Calculated properties

crystal  space group  system  theory  result  lab value
LaMgZn4  P6/mmm  -  DFT-r2SCAN  formation energy relative to the convex hull 0.0 meV per atom; cohesive energy of the solid 2.25 eV/atom; density of states at the Fermi energy 0.57 per eV per atom; γ_band 8.10 mJ/(mol K²); volumetric mass density 5.93 g/cm3  -
AgMn₂Se₄  Fd3̄m, cubic  -  DFT-r2SCAN  formation energy relative to the convex hull 0.0 meV per atom; cohesive energy of the solid 3.37 eV/atom; density of states at the Fermi energy 0.38 per eV per atom; γ_band 6.30 mJ/(mol K²); volumetric mass density 5.70 g/cm3  -
YAu₂Si₂  I4/mmm, tetragonal  -  DFT-r2SCAN  specific heat (300 K) 0.224 J/(g K); electronic contribution to the heat capacity 1.0 J/(mol K)  -
ordered MgS₀.₅Te₀.₅  P3m1, trigonal  -  DFT-PBEsol  standard entropy at 298.15 K 65.94 J/(mol K)  -
VSnSb  Fddd, orthorhombic  -  DFT-r2SCAN  formation energy relative to the convex hull 91 meV per atom; cohesive energy of the solid 3.58 eV/atom; density of states at the Fermi energy 0.55 per eV per atom; γ_band 3.87 mJ/(mol K²); volumetric mass density 7.96 g/cm3; energy of formation including the spin-orbit interaction -0.088 eV/atom  -
BaCaNi₃Ge₂  Pmma, orthorhombic  -  DFT-r2SCAN  formation energy relative to the convex hull 44 meV per atom; cohesive energy of the solid 4.14 eV/atom; density of states at the Fermi energy 0.54 per eV per atom; γ_band 8.89 mJ/(mol K²); volumetric mass density 5.91 g/cm3  -
PdNi₈  I4/mmm, tetragonal  -  PBEsol+DMFT  Sommerfeld coefficient 218.97 mJ/(mol K²)  -
ZrSiO4  I41/amd  -  harmonic phonons in HSE06 (as a correction to r²SCAN's)  HSE06 ratio of the top to the bottom of the first phonon gap (1 if gapless) 1.06; HSE06 zero-point energy 89.4 meV per atom; vibrational contribution to the entropy at T = 298 K at the HSE06 level 84.6 J/(mol K); harmonic vibrational specific heat Cv at T = 298 K calculated with HSE06 98.4 J/(mol K)  standard entropy = 85 J/(mol K) (tetragonal), heat capacity = 101 J/(mol K) (zircon, 273 K, refractory material)
LaSnF₇  P2₁/c, monoclinic  -  DFT-r2SCAN  entropy of lattice vibrations at 50 K 24.3 J/(mol K); entropy of lattice vibrations at 100 K 78.3 J/(mol K); entropy of lattice vibrations at 200 K 173.7 J/(mol K); entropy of lattice vibrations at 298 K 245.7 J/(mol K); entropy of lattice vibrations at 600 K 389.7 J/(mol K); entropy of lattice vibrations at 1000 K 501.3 J/(mol K)  -
praseodymium bromide (PrBr3)  P6₃/m, hexagonal  -  r²SCAN+rVV10  Cv(50 K) 46.4 J/(mol K); Cv(100 K) 79.6 J/(mol K); Cv(200 K) 94.0 J/(mol K); Cv(298 K) 97.2 J/(mol K); Cv(600 K) 99.2 J/(mol K); Cv(1000 K) 99.6 J/(mol K)  heat capacity = 101.7 J/(mol K) (298.15 K)
C49 titanium disilicide (TiSi2)  Cmcm, orthorhombic  -  PBEsol+DMFT  Sommerfeld coefficient 1.815 mJ/(mol K²)  TiSi2 (face-centred orthorhombic, Fddd): Sommerfeld coefficient = 3.36 mJ/(mol K²) (single crystal, low-temperature heat capacity)
Ir4Co  R-3m  (0001) surface, 10.8 Å film  PBEsol+DMFT  Sommerfeld coefficient 23.270 mJ/(mol K²)  -